Calculated properties

Ni₂Ag₃F₇ (space group C2/m) by r²SCAN+U -> mass density 5.67 g/cm^3, signed distance to the hull of all other phases (positive above) 65 meV per atom
ScNiP (space group Pnma) by DFT (r2SCAN) -> mass density 5.39 g/cm^3, signed distance to the hull of all other phases (positive above) -69 meV per atom, cohesive energy of the solid 5.30 eV per atom, N(EF) 0.05 per eV per atom
M'-yttrium tantalate by DFT (r2SCAN) -> mass density 7.52 g/cm^3, signed distance to the hull of all other phases (positive above) -65 meV per atom, cohesive energy of the solid 7.44 eV per atom [experiment: YTaO4 (M' monoclinic, P2/c): density = 7.55 g/cm³ (lightly doped phosphor)]
Ra3PtSn (space group Pnma) by DFT (r2SCAN) -> mass density 7.24 g/cm^3, signed distance to the hull of all other phases (positive above) 21 meV per atom, cohesive energy of the solid 3.33 eV per atom, N(EF) 0.06 per eV per atom
InRh₂La₂ (space group P4/mbm) by DFT (r2SCAN) -> mass density 8.50 g/cm^3, cohesive energy of the solid 5.01 eV per atom, N(EF) 0.56 per eV per atom
LiAsSe₂ (space group Cc) by r²SCAN+rVV10 -> mass density 4.53 g/cm^3, signed distance to the hull of all other phases (positive above) -22 meV per atom, cohesive energy of the solid 3.16 eV per atom
MoV₃Lu₄O₁₄ (space group R3̄m) by r²SCAN+U -> mass density 7.83 g/cm^3, signed distance to the hull of all other phases (positive above) 32 meV per atom
OsTi₆As (space group Pm3̄) by DFT-PBE -> mass density 7.21 g/cm^3, signed distance to the hull of all other phases (positive above) 95 meV per atom, cohesive energy of the solid 5.80 eV per atom, N(EF) 1.42 per eV per atom
ZnAgF₅ (space group P1̄) by DFT (r2SCAN) -> mass density 4.65 g/cm^3, signed distance to the hull of all other phases (positive above) 9 meV per atom, cohesive energy of the solid 3.02 eV per atom
ordered LiI₀.₅Br₀.₅ (space group P3m1) by r²SCAN+D4 -> mass density 3.45 g/cm^3, signed distance to the hull of all other phases (positive above) 50 meV per atom
Sn₁₃Au₆Co₈Th₁₃ (space group R3) by DFT (r2SCAN) -> mass density 10.49 g/cm^3, signed distance to the hull of all other phases (positive above) -8 meV per atom, cohesive energy of the solid 5.03 eV per atom
TiAlO₃ (space group R32) by DFT-PBE -> mass density 4.21 g/cm^3, signed distance to the hull of all other phases (positive above) 94 meV per atom, cohesive energy of the solid 6.45 eV per atom, N(EF) 0.24 per eV per atom
K2TlSbO3 (space group Cm) by DFT (r2SCAN) -> mass density 4.45 g/cm^3, signed distance to the hull of all other phases (positive above) 80 meV per atom, cohesive energy of the solid 3.52 eV per atom
TaSbO₄ (space group C2/c) by DFT (r2SCAN) -> mass density 7.41 g/cm^3, signed distance to the hull of all other phases (positive above) 6 meV per atom, cohesive energy of the solid 6.06 eV per atom [experiment: TaSbO4 (stibiotantalite, Pna21): density = 7.53 g/cm³ (calculated from X-ray cell)]
aluminum oxide (space group R3̄) by DFT-PBE -> mass density 3.695 g/cm^3, mean nearest-neighbour (NN) spacing 1.863 Å, a-axis lattice constant 4.841 Å, c lattice constant 13.55 Å, minimum pair distance r_min around Al sites 1.845 Å [experiment: Al2O3 (phase not stated): density = 4 g/cm³ (fiber)]
rubidium hydroxide (space group P4mm) by DFT (r2SCAN) -> mass density 3.71 g/cm^3, signed distance to the hull of all other phases (positive above) 50 meV per atom, cohesive energy of the solid 3.33 eV per atom [experiment: RbOH (P21/m): density = 3.203 g/cm³ (284 K)]
Ba6Zn5Al2Si7 (space group P3m1) by DFT (r2SCAN) -> mass density 4.41 g/cm^3, signed distance to the hull of all other phases (positive above) 73 meV per atom, cohesive energy of the solid 3.34 eV per atom, N(EF) 0.48 per eV per atom
tetragonal ScKRb₂F₆ by DFT-PBE -> mass density 3.20 g/cm^3, signed distance to the hull of all other phases (positive above) -8 meV per atom, cohesive energy of the solid 4.65 eV per atom
HgRb₂Te (space group Fm3̄m) by r²SCAN+rVV10 -> mass density 5.39 g/cm^3, signed distance to the hull of all other phases (positive above) 6 meV per atom, cohesive energy of the solid 2.12 eV per atom
CdSbS₂Cl (space group Pnma) by DFT (r2SCAN) -> mass density 4.63 g/cm^3, signed distance to the hull of all other phases (positive above) -11 meV per atom, cohesive energy of the solid 2.90 eV per atom
MnCuSeI (space group P4/nmm) by DFT-PBE -> mass density 4.67 g/cm^3, signed distance to the hull of all other phases (positive above) 15 meV per atom, cohesive energy of the solid 3.17 eV per atom
NaCsS (space group P6₃/mmc) by DFT (r2SCAN) -> mass density 3.22 g/cm^3, cohesive energy of the solid 2.79 eV per atom
cesium stannate (space group Cmcm) by vdW-DF-cx -> mass density 5.72 g/cm^3, signed distance to the hull of all other phases (positive above) -56 meV per atom
CaGe3 (space group I4/mmm) by DFT (r2SCAN) -> mass density 5.15 g/cm^3, signed distance to the hull of all other phases (positive above) 164 meV per atom, cohesive energy of the solid 3.69 eV per atom, N(EF) 0.37 per eV per atom
Ni₄LuP₂ (space group P4₂/mnm) by DFT (r2SCAN) -> mass density 9.04 g/cm^3, signed distance to the hull of all other phases (positive above) -10 meV per atom, cohesive energy of the solid 5.11 eV per atom, N(EF) 0.66 per eV per atom
SnSi3 (space group R3m) by DFT (r2SCAN) -> mass density 3.588 g/cm^3, mean nearest-neighbour (NN) spacing 2.415 Å, a-axis lattice constant 4.043 Å, c lattice constant 19.91 Å, ⟨dNN⟩ (Sn site, 4-fold coordination) 2.547 Å
KSi3AsS5 (space group P1) by DFT (r2SCAN) -> mass density 2.55 g/cm^3, signed distance to the hull of all other phases (positive above) 70 meV per atom, cohesive energy of the solid 4.00 eV per atom
Zn₅Au₈Pd₂Zr₅ (space group I4/mmm) by DFT-PBE -> mass density 11.93 g/cm^3, signed distance to the hull of all other phases (positive above) 18 meV per atom, cohesive energy of the solid 3.93 eV per atom, N(EF) 0.55 per eV per atom
Li₂Sb (space group Fm3̄m) by DFT (r2SCAN) -> mass density 3.29 g/cm^3, signed distance to the hull of all other phases (positive above) 214 meV per atom, cohesive energy of the solid 2.35 eV per atom, N(EF) 0.69 per eV per atom [experiment: Li2Sb (Mg2Ga type, P-62c): density = 3.79 g/cm³ (directly measured density)]
CdZr₃N (space group Pm3̄m) by r²SCAN+rVV10 -> mass density 7.36 g/cm^3, cohesive energy of the solid 5.74 eV per atom, N(EF) 0.52 per eV per atom
Cs2MgGeSe4 (space group C2) by DFT-PBE -> mass density 3.75 g/cm^3, signed distance to the hull of all other phases (positive above) -10 meV per atom, cohesive energy of the solid 3.16 eV per atom
K₃ON₃ (space group Cc) by r²SCAN+rVV10 -> mass density 2.17 g/cm^3, cohesive energy of the solid 3.49 eV per atom